Q: What does r2SCAN give for Co4ScP2 [P4_2/mnm]?
A: The absolute value of eQV_zz/h at the cobalt nucleus is 17.8 MHz, the maximum cobalt nuclear quadrupole resonance (NQR) frequency is 3.61 MHz, the principal component of the electric field gradient at the phosphorus site is 1.36 ×10²¹ V/m² and the asymmetry parameter of the electric field gradient at P is 0.81.

Task: estimate the r2SCAN result for CrRh5Zn2 [I4/mmm].
Answer: absolute value of eQV_zz/h at the zinc nucleus 4.13 MHz and maximum zinc nuclear quadrupole resonance (NQR) frequency 1.24 MHz

Task: estimate the r²SCAN+rVV10 result for Ta2Cs3OCl10 [I4/mmm].
Answer: absolute value of eQV_zz/h at the oxygen nucleus 0.182 MHz and maximum oxygen nuclear quadrupole resonance (NQR) frequency 0.049 MHz

Q: What does r²SCAN+rVV10 give for C3H7MgNO7 [P2_12_12_1]?
A: The absolute value of eQV_zz/h at the magnesium nucleus is 1.99 MHz and the maximum magnesium nuclear quadrupole resonance (NQR) frequency is 0.566 MHz.

Task: estimate the r²SCAN+rVV10 result for C16H20INO2 [P-1].
Answer: absolute value of eQV_zz/h at the iodine nucleus 115 MHz and maximum iodine nuclear quadrupole resonance (NQR) frequency 32.4 MHz

Task: estimate the r2SCAN result for ZnIrMg2Ba [P4/mmm].
Answer: absolute value of eQV_zz/h at the magnesium nucleus 21.0 MHz, maximum magnesium nuclear quadrupole resonance (NQR) frequency 6.29 MHz, principal component of the electric field gradient at the zinc site -13.4 ×10²¹ V/m², asymmetry parameter of the electric field gradient at Zn 0.00, absolute value of eQV_zz/h at the zinc nucleus 39.5 MHz and maximum zinc nuclear quadrupole resonance (NQR) frequency 11.8 MHz

Task: estimate the r²SCAN+U result for NiZnGeO4 [P4_122].
Answer: absolute value of eQV_zz/h at the nickel nucleus 1.67 MHz, maximum nickel nuclear quadrupole resonance (NQR) frequency 0.868 MHz, principal component of the electric field gradient at the germanium site 2.10 ×10²¹ V/m², asymmetry parameter of the electric field gradient at Ge 0.68, absolute value of eQV_zz/h at the germanium nucleus 9.94 MHz and maximum germanium nuclear quadrupole resonance (NQR) frequency 1.59 MHz

Task: estimate the r²SCAN+rVV10 result for TlNaK2Br6 [P2_1/c].
Answer: absolute value of eQV_zz/h at the sodium nucleus 0.488 MHz, maximum sodium nuclear quadrupole resonance (NQR) frequency 0.253 MHz, principal component of the electric field gradient at the thallium site 3.31 ×10²¹ V/m² and asymmetry parameter of the electric field gradient at Tl 0.62

Task: estimate the r2SCAN result for Nb6MoZn [I4/mmm].
Answer: absolute value of eQV_zz/h at the zinc nucleus 2.51 MHz and maximum zinc nuclear quadrupole resonance (NQR) frequency 0.752 MHz

Q: What does r2SCAN give for Ni4V4NbP4 [I4/m]?
A: The absolute value of eQV_zz/h at the vanadium nucleus is 2.35 MHz, the maximum vanadium nuclear quadrupole resonance (NQR) frequency is 0.503 MHz, the principal component of the electric field gradient at the nickel site is -2.39 ×10²¹ V/m², the asymmetry parameter of the electric field gradient at Ni is 0.55, the absolute value of eQV_zz/h at the nickel nucleus is 9.38 MHz and the maximum nickel nuclear quadrupole resonance (NQR) frequency is 4.92 MHz.